Simulation summary

We ran r²SCAN on Hg6S5Se [Cm, no. 8] and found that its unit cell volume (Z = 2) is 642.2 Å³.
We ran CHGNet 0.3.0 (machine-learned potential) on MnO2Pt [P4/mmm, no. 123] (remark: doubtful: it relaxed to a cell whose proportions differ from the given one's by over 8%) and found that its volume of the conventional unit cell (4 atoms) is 48.22 Å³.
We ran PET-OMat-S (machine-learned potential) on Ti2In5 [P4/mbm] and found that its cell volume V (Z = 2) is 308.8 Å³ and its volume per atom is 22.06 Å³.
We ran r²SCAN on Ir3OsSr2 [R-3m, no. 166] and found that its unit cell volume (hexagonal axes) is 342.7 Å³ and its number of formula units Z is 3.
When Ca5Mg3Si4 [P-43m, no. 215] is calculated with r²SCAN, the unit cell volume (12 atoms) is 322.1 Å³ and the volume per atom is 26.85 Å³.
We ran r²SCAN+D3(BJ) on LaRhSb2 [P4/nmm, no. 129] and found that its cell volume is 198.4 Å³, its number of formula units Z is 2 and its volume per atom is 24.80 Å³.
We ran GGA-PBEsol on Ba4O10Ti3 [Cmce, no. 64] and found that its unit-cell volume is 929.7 Å³ and its number of atoms in the cell is 68.
We ran r²SCAN+U on F12Li2Mg2V3 [P-31m, no. 162] and found that its volume of the conventional unit cell is 214.7 Å³ and its number of atoms in the cell is 19.
When CsCl-type IrY is calculated with revPBE+D3, the unit cell volume (Z = 1) is 38.54 Å³.
When A15 GaMo3 is calculated with PET-OMat-S (machine-learned potential), the unit cell volume (8 atoms) is 121.9 Å³ and the volume per atom is 15.24 Å³.
When AgLa3S7Si [P63, no. 173] is calculated with r²SCAN, the cell volume V (24 atoms) is 553.8 Å³ and the volume per atom is 23.08 Å³.
When HfO4Sn [P21/c, no. 14] is calculated with r²SCAN, the conventional cell volume is 148.2 Å³ and the number of atoms in the cell is 12.
We ran HSE on AlFeO6Sc2 [P-6m2, no. 187] and found that its unit cell volume is 107.7 Å³ and its number of atoms in the cell is 10.
When Ge4LuNb [Amm2, no. 38] is calculated with r²SCAN, the cell volume V (12 atoms) is 217.3 Å³ and the volume per atom is 18.11 Å³.
We ran r²SCAN on Ti4W5 [P-3m1, no. 164] and found that its cell volume (9 atoms) is 144.1 Å³.
We ran r²SCAN+rVV10 on orthorhombic GeS and found that its unit cell volume (8 atoms) is 167.5 Å³.
When Ca8SnZn2 [Imm2, no. 44] is calculated with r²SCAN, the unit cell volume is 703.3 Å³, the number of atoms in the cell is 22 and the volume per atom is 31.97 Å³.
When MgCd3Se4 [P-43m] is calculated with MACE-MPA-0+D3(BJ) (machine-learned potential), the unit cell volume is 225.3 Å³ and the number of atoms in the cell is 8.
We ran PET-OMAD-S (machine-learned potential) on Al5Bi3Ga2N4 [R3m, no. 160] and found that its volume of the unit cell (hexagonal axes, Z = 3) is 723.1 Å³.
We ran r²SCAN on K2O4Pb3 [P1, no. 1] and found that its unit cell volume (27 atoms) is 602.9 Å³.
When AlMnO5Zr [P21/c, no. 14] is calculated with HSE, the cell volume is 652.8 Å³, the number of atoms in the cell is 64 and the volume per atom is 10.20 Å³.
When ScTe [P-6m2, no. 187] is calculated with rev-vdW-DF2, the volume of the conventional unit cell (2 atoms) is 50.10 Å³.
When BCo6Pb2 [Fm-3m, no. 225] is calculated with r²SCAN, the unit cell volume is 477.2 Å³ and the number of formula units Z is 4.
When C5Nb4 [I4/m, no. 87] is calculated with GGA-PBEsol, the conventional cell volume (Z = 2) is 213.3 Å³.